DFT results

compound & symmetry & theory & result \\
\hline
FeCoB$_{2}$ & No. 119 & PBEsol & unit cell volume 123.2 Å³; number of atoms in the cell 16 \\
MnFe$_{3}$ & No. 123 & r2SCAN & unit cell volume 48.56 Å³; number of formula units Z 1 \\
Ga$_{3}$AlN$_{2}$As$_{2}$ & No. 160 & PET-OMat-S (machine-learned potential) & cell volume V (hexagonal axes, 24 atoms) 412.6 Å³ \\
LiRh$_{3}$Zn$_{4}$ & No. 139 & r2SCAN & unit-cell volume 212.0 Å³; number of formula units Z 2; volume per atom 13.25 Å³ \\